## YThAl6 (P-6m2)
DFT-r2SCAN results
unit cell volume: 164.3 Å³
number of formula units Z: 1
volume per atom: 20.54 Å³

## AgAuCuSbSe4 (I-4)
DFT-r2SCAN results
conventional cell volume (16 atoms): 409.8 Å³

## MnFeO2(OH)2 (Fdd2)
DFT-r2SCAN results
unit cell volume: 529.3 Å³
number of atoms in the cell: 64

## ScPdCoIn (F-43m)
PET-OMat-S (machine-learned potential) results
volume of the conventional unit cell: 266.6 Å³
number of formula units Z: 4

## antiperovskite Mn3CuN (Pm-3m)
DFT-r2SCAN results
volume of the unit cell: 60.95 Å³
number of atoms in the cell: 5

## HfAu4Zn (F-43m)
PET-OMat-S (machine-learned potential) results
volume of the conventional unit cell (Z = 4): 456.0 Å³

## ZrWTi2N4 (P-3m1)
DFT-PBEsol results
cell volume V (8 atoms): 82.28 Å³

## Li2Cu2SiTe3Se (Pnma)
DFT-r2SCAN results
unit cell volume: 847.4 Å³
number of formula units Z: 4
volume per atom: 23.54 Å³

## W2Ru3Al (P4/mmm)
HSE12s+SOC results
unit cell volume: 83.87 Å³
number of formula units Z: 1
volume per atom: 13.98 Å³

## tricopper arsenide (Cu3As) (Pm-3m)
PET-OMAD-S (machine-learned potential) results
volume of the unit cell (4 atoms): 50.49 Å³

## Sr4Au6AlGa (Fmm2)
r2SCAN+SOC results
cell volume V: 1211 Å³
number of atoms in the cell: 48

## KLaTi2O6 (Amm2)
DFT-PBEsol results
unit cell volume (20 atoms): 235.8 Å³

## lead metatantalate (PbTa2O6) (R3)
DFT-PBE results
volume of the conventional unit cell (hexagonal axes): 1140 Å³
number of atoms in the cell: 81
volume per atom: 14.07 Å³

## ZnPO3 (R3)
PBE+D3(BJ) results
unit cell volume (hexagonal axes, 30 atoms): 434.6 Å³

## Sr2Cu2PAs (P-6m2)
PET-OMat-S (machine-learned potential) results
volume of the unit cell: 131.2 Å³
number of atoms in the cell: 6
volume per atom: 21.87 Å³

## ordered Sn0.25Ge0.75O2 (Cmmm)
DFT-PBEsol results
unit cell volume (24 atoms): 242.5 Å³
volume per atom: 10.10 Å³

## AgPdAl3 (P3m1)
PET-MAD-S 1.6 (machine-learned potential) results
volume of the unit cell: 83.41 Å³
number of formula units Z: 1

## InGaAsBi (P3m1)
WC results
volume of the unit cell (4 atoms): 119.1 Å³

## HeCoF3 (I4_1/amd)
r2SCAN+U results
unit-cell volume (Z = 8): 531.6 Å³

## TiCu5 (Cmmm)
r2SCAN+rVV10 results
unit cell volume (Z = 2): 146.4 Å³

## CsK4CuAs2 (P6_3/mmc)
r2SCAN+rVV10 results
unit-cell volume (Z = 2): 542.1 Å³

## ZrNb2N3 (Immm)
MACE-MPA-0 (machine-learned potential) results
conventional cell volume: 137.7 Å³
number of atoms in the cell: 12

## AgCo2NiF8 (Cmmm)
SevenNet-0 (machine-learned potential) results
remark: not the ground state
volume of the conventional unit cell (Z = 2): 306.7 Å³

## Ir4Sn3Pb5 (P-43m)
DFT-PBEsol results
conventional cell volume (12 atoms): 275.5 Å³

## B2 cesium bromide
DFT-PBE results
unit-cell volume: 84.73 Å³
number of formula units Z: 1

## La8Sb7 (Fm-3m)
DFT-r2SCAN results
cell volume V: 2217 Å³
number of atoms in the cell: 60

## In3GaPSb3 (Pmm2)
MACE-MPA-0 (machine-learned potential) results
cell volume: 255.5 Å³
number of formula units Z: 1

## SrGa2Te4 (Cccm)
DFT-r2SCAN results
volume of the conventional unit cell (28 atoms): 947.0 Å³

## K2Ce2TiS6 (C2/m)
r2SCAN+rVV10 results
unit cell volume (22 atoms): 601.9 Å³

## TlScGa2O6 (Cm)
DFT-HSE06 results
unit cell volume: 250.0 Å³
number of atoms in the cell: 20
volume per atom: 12.50 Å³

## Fe6Ga (R-3m)
DFT-PBEsol results
volume of the conventional unit cell (hexagonal axes): 235.6 Å³
number of atoms in the cell: 21

## Na3UPu2S6 (C2/m)
DFT-r2SCAN results
volume of the unit cell: 574.3 Å³
number of atoms in the cell: 24